{"formula": "tetragonal RbAg₂PS₄", "sg": "I-42m", "xc": "r²SCAN+rVV10", "electron band mass [mₑ]": 0.27}
{"formula": "rhombohedral K₂PbMnI₆", "sg": "R-3", "xc": "r²SCAN+U+rVV10", "electron band mass [mₑ]": 0.75}
{"formula": "monoclinic TlAlCr₂O₈", "sg": "C2/m", "xc": "r2SCAN meta-GGA", "electron band mass [mₑ]": 3.40}
{"formula": "monoclinic Sr₃CaSn₄O₁₂", "sg": "Pm", "xc": "r2SCAN meta-GGA", "electron band mass [mₑ]": 0.39}
{"formula": "rhombohedral FrAcS₂", "sg": "R-3m", "xc": "r²SCAN+rVV10", "electron band mass [mₑ]": 0.53}
{"formula": "monoclinic Cd(SeH)Br", "sg": "C2/m", "xc": "r²SCAN+rVV10", "electron band mass [mₑ]": 0.30}
{"formula": "monoclinic Cs₂Cd₂SnTe₄", "sg": "C2/m", "xc": "r2SCAN meta-GGA", "electron band mass [mₑ]": 0.34}
{"formula": "NaMo3O4(PO4)3", "sg": "P-1", "xc": "r²SCAN+U", "electron band mass [mₑ]": 8.40}
{"formula": "tetragonal Ba₃Np₂O₇", "sg": "I4/mmm", "xc": "r2SCAN meta-GGA", "electron band mass [mₑ]": 2.30}
{"formula": "monoclinic ScSbTi₄O₁₁", "sg": "Cm", "xc": "r²SCAN+D3(BJ)-ATM", "remark": "doubtful", "electron band mass [mₑ]": 1.48}
{"formula": "orthorhombic SbO(AsO₄)", "sg": "P2₁2₁2₁", "xc": "r²SCAN+rVV10", "electron band mass [mₑ]": 0.44}
{"formula": "indium(II) selenide", "case": "ultrathin sheet, uniaxial strain ε_xx = -0.8%, x ∥ shortest lattice vector", "xc": "GLLB-SC", "electron band mass [mₑ]": 0.20}
{"formula": "orthorhombic Ba₂LaGaS₅", "sg": "Cmc2₁", "xc": "r²SCAN+rVV10", "electron band mass [mₑ]": 0.38}
{"formula": "tetragonal digallium trisulfide", "sg": "I4₁md", "case": "uniaxially strained by -1% along [001]", "xc": "mTASK", "electron band mass [mₑ]": 0.68}
{"formula": "tetragonal Hg₂GeS₄", "sg": "I-4", "xc": "r2SCAN meta-GGA", "electron band mass [mₑ]": 0.20}
{"formula": "tetragonal AgAlGeSe₄", "sg": "I-4", "xc": "r2SCAN meta-GGA", "electron band mass [mₑ]": 0.22}